Computed values

| compound | symmetry | case | functional | result |
|---|---|---|---|---|
| orthorhombic Ni1 O3 Ra1 | Pnma, No. 62 | - | r²SCAN+U | net spin moment 0.00 μB per atom |
| cubic NaBr(100) grown on rhombohedral RbTmO₂(0001) | - | - | r²SCAN+rVV10 | ideal work of separation 0.122 J m⁻²; minimum distance across the interface d_min 3.90 Å; interface dipole potential 0.217 eV |
| cubic Bi12 La1 Ru4 | Im3̄, No. 204 | - | r²SCAN+rVV10 | shear modulus μ 40.5 GPa; elastic modulus 105 GPa; Poisson's ratio (μ) 0.30; density ρ 11.2 g cm⁻³; K 87.8 GPa; universal anisotropy index A^U 0.78 |
| orthorhombic Mo1 Pt2 Si3 | Pmc2₁, No. 26 | (120) surface plane, outermost layer Si, subsurface Mo | DFT-r2SCAN | work function φ 4.68 eV |
| orthorhombic Fe1 O1 Se1 Sr1 | Cmc2₁, No. 36 | - | DFT-r2SCAN | volume per atom 20.9 A^3/atom |
| Si₁₋ₓGeₓ (x = 0.4375)/Si₁₋ₓGeₓ (x = 0.0625) interface, strained to Si₀.₅₆₂₅Ge₀.₄₃₇₅ (001) | - | - | HSE06 with spin–orbit coupling | conduction band discontinuity ΔEc (positive if higher in Si₀.₉₃₇₅Ge₀.₀₆₂₅) -0.334 eV; valence band discontinuity ΔEv (positive if higher in Si₀.₅₆₂₅Ge₀.₄₃₇₅) 0.204 eV; computed energy gap of Si₀.₅₆₂₅Ge₀.₄₃₇₅ 0.981 eV; computed energy gap of Si₀.₉₃₇₅Ge₀.₀₆₂₅ 0.852 eV |
| monoclinic Be1 Cl4 Na1 Tl1 | P2₁/m, No. 11 | - | r²SCAN+rVV10 | splitting of the top two valence bands 0.00 eV |
| orthorhombic Al1 Y4 Zn3 | Pmmm, No. 47 | - | DFT-PBEsol | average DOS within approximately ±0.4 eV of the Fermi level 0.803 states/eV per atom |